First-principles data

PtCoV [Cmcm]
functional: r2SCAN
electrons per atom (filled shells, V 3d): 3.9
band centre from the Fermi level (filled shells, V 3d): -2.18 eV
electrons per atom (filled shells, Co 3d): 7.7
band centre from the Fermi level (filled shells, Co 3d): -2.60 eV
electrons per atom (filled shells, Pt 5d): 8.9
band centre from the Fermi level (filled shells, Pt 5d): -4.17 eV

YHo2Rb3S6 [C2/m]
functional: r2SCAN+rVV10
electrons per atom (filled shells, Rb 4p): 6.0
band centre from the valence band top (filled shells, Rb 4p): -10.15 eV
electrons per atom (filled shells, Ho 5d): 1.8
electrons per atom (filled shells, Y 4d): 1.7
electrons per atom (filled shells, S 3p): 4.9
band centre from the valence band top (filled shells, S 3p): -1.44 eV

SnLa4Sb2Te [I-4m2]
functional: r2SCAN+rVV10
electrons per atom (filled shells, Te 5s): 1.6
band centre from the Fermi level (filled shells, Te 5s): -11.61 eV
electrons per atom (filled shells, Te 5p): 4.4
band centre from the Fermi level (filled shells, Te 5p): -3.36 eV

Ca2AgAu2 [Immm]
functional: r2SCAN
electrons per atom (filled shells, Ag 4d): 9.9
band centre from the Fermi level (filled shells, Ag 4d): -4.82 eV
electrons per atom (filled shells, Au 5d): 9.8
band centre from the Fermi level (filled shells, Au 5d): -4.76 eV

C8H8O5 [P-1]
functional: r2SCAN+rVV10
electrons per atom (filled shells, C 2p): 2.6
band centre from the valence band top (filled shells, C 2p): -4.88 eV
electrons per atom (filled shells, H 1s): 0.7
band centre from the valence band top (filled shells, H 1s): -5.32 eV
electrons per atom (filled shells, O 2p): 4.5
band centre from the valence band top (filled shells, O 2p): -3.90 eV

Bi2PtLa [P4/nmm]
functional: r2SCAN+rVV10
electrons per atom (filled shells, La 5d): 2.2
electrons per atom (filled shells, La 4f): 0.2
band centre from the Fermi level (filled shells, La 4f): -1.85 eV
electrons per atom (filled shells, Pt 5d): 9.1
band centre from the Fermi level (filled shells, Pt 5d): -3.22 eV
electrons per atom (filled shells, Bi 6s): 1.7

GaNb4B2P [P-6m2]
functional: r2SCAN
electrons per atom (filled shells, Nb 4d): 4.1
band centre from the Fermi level (filled shells, Nb 4d): -2.81 eV
electrons per atom (filled shells, Ga 4s): 1.2
band centre from the Fermi level (filled shells, Ga 4s): -5.99 eV
electrons per atom (filled shells, Ga 4p): 2.0
band centre from the Fermi level (filled shells, Ga 4p): -2.33 eV

Li2MgTeSe4 [Imma]
functional: r2SCAN
electrons per atom (filled shells, Te 5s): 2.0
band centre from the valence band top (filled shells, Te 5s): -11.57 eV
electrons per atom (filled shells, Te 5p): 3.1
electrons per atom (filled shells, Se 4p): 4.9
band centre from the valence band top (filled shells, Se 4p): -2.29 eV

Y4Ga2Te [I-42d]
functional: r2SCAN
electrons per atom (filled shells, Te 5s): 1.6
band centre from the Fermi level (filled shells, Te 5s): -12.67 eV
electrons per atom (filled shells, Te 5p): 4.4
band centre from the Fermi level (filled shells, Te 5p): -4.44 eV

Rb6MnTe4 [P63mc]
functional: r2SCAN+rVV10
electrons per atom (filled shells, Te 5p): 5.3
band centre from the valence band top (filled shells, Te 5p): -0.97 eV

GaPtSr [Pnma]
functional: r2SCAN
electrons per atom (filled shells, Pt 5d): 9.2
band centre from the Fermi level (filled shells, Pt 5d): -3.18 eV
electrons per atom (filled shells, Ga 4s): 1.5
band centre from the Fermi level (filled shells, Ga 4s): -6.31 eV
electrons per atom (filled shells, Ga 4p): 2.4
band centre from the Fermi level (filled shells, Ga 4p): -2.71 eV

Pb3Zn3PoO14P2 [P321]
functional: r2SCAN
electrons per atom (filled shells, Pb 6s): 1.9
band centre from the valence band top (filled shells, Pb 6s): -4.94 eV
electrons per atom (filled shells, Pb 6p): 0.8
band centre from the valence band top (filled shells, Pb 6p): -2.81 eV
electrons per atom (filled shells, Zn 3d): 9.9
band centre from the valence band top (filled shells, Zn 3d): -3.94 eV

InRhBa [Pnma]
functional: r2SCAN
electrons per atom (filled shells, In 5p): 2.1
band centre from the Fermi level (filled shells, In 5p): -2.39 eV

Pb24K5 [I-43m]
functional: r2SCAN
electrons per atom (filled shells, K 3p): 6.0
band centre from the Fermi level (filled shells, K 3p): -15.58 eV
electrons per atom (filled shells, Pb 6s): 1.8
band centre from the Fermi level (filled shells, Pb 6s): -8.31 eV
electrons per atom (filled shells, Pb 6p): 2.3
band centre from the Fermi level (filled shells, Pb 6p): -2.45 eV

Sc6Cu2Ga [Immm]
functional: r2SCAN
electrons per atom (filled shells, Ga 4p): 3.0
band centre from the Fermi level (filled shells, Ga 4p): -2.04 eV

pyrochlore Sn2Sm2O7
functional: r2SCAN
electrons per atom (filled shells, O 2p): 5.0
band centre from the valence band top (filled shells, O 2p): -1.93 eV